| formula | space group | system | method | result |
|---|---|---|---|---|
| PbPdIO<sub>6</sub> | C2 | - | r2SCAN meta-GGA | total magnetic moment per atom 0.00 μB per atom |
| Nb<sub>2</sub>Ir<sub>2</sub>GaSb | I-42d | at 600 K | r2SCAN meta-GGA | lattice thermal conductivity (k<sub>L</sub>) 9.0 W/mK; isotope-pure lattice thermal conductivity (LTC) 9.0 W/mK; phonon thermal conductivity κ<sub>ph</sub> in grains of size 100 nm 5.8 W/mK; thermal diffusivity due to phonons 4.2 mm²/s; isochoric heat capacity Cv 2.15 MJ/(m³ K); heat-capacity-weighted anharmonic phonon linewidth as a percentage of frequency 0.68 |
| C<sub>10</sub>H<sub>6</sub>I<sub>6</sub>N<sub>2</sub>O<sub>2</sub> | P-1 | - | rVV10 | direction-averaged hole mass m<sub>h</sub> (harmonic mean) 1.728 m_e; Voigt–Reuss–Hill shear modulus 5.28 GPa; E<sub>Hill</sub> 13.61 GPa; Poisson's ratio ν<sub>H</sub> in the Hill approximation 0.288; longitudinal wave speed c<sub>L</sub> in a polycrystal 2.289 km/s |
| B<sub>2</sub>CS | I-42d | electron transport | r2SCAN + SOC | 300 K Seebeck coefficient when doped to 1e+18 carriers per cubic centimeter -474 μV/K; 300 K Seebeck coefficient when doped to 1e+19 carriers per cubic centimeter -278 μV/K; 300 K Seebeck coefficient when doped to 1e+20 carriers per cubic centimeter -111 μV/K; 300 K Seebeck coefficient when doped to 1e+21 carriers per cubic centimeter -27 μV/K |
| Ba2HfO4 | I4/mmm | F on O's site, site 4e at 0 0 0.16, in the growth that favours it most | r2SCAN with HSE06 band edges | formation energy with the Fermi level at midgap -1.10 eV |
| Hf<sub>7</sub>ZrO<sub>16</sub> | P1 | Er<sub>Zr</sub> defect | r2SCAN with HSE06 band edges | ZPL of the conduction-band-to-defect transition (initial charge state 0) 5.10 eV; relaxation energy E<sub>rel</sub> (electron capture, initial charge 0) 1.09 eV; avg. phonon energy (e⁻ capture at q = 0) 49 meV; lower limit of the Huang-Rhys parameter for electron capture at q = 0 22.2; classical activation energy for non-radiative electron capture by a centre of charge 0 3.68 eV; peak photon energy emitted if electron capture by the 0 charge state is radiative 4.01 eV |
| Fr<sub>2</sub>GeF<sub>6</sub> | P-3m1 | - | r2SCAN meta-GGA | energy above hull (E<sub>hull</sub>) 10 meV per atom; mass density 6.06 g/cm^3; formation energy per atom including spin-orbit coupling -2.967 eV per atom |
| La<sub>4</sub>Cu<sub>4</sub>O<sub>4</sub>Se<sub>3</sub>S | P4mm | - | HSE06 hybrid DFT | calculated SOC-corrected band gap 2.72 eV |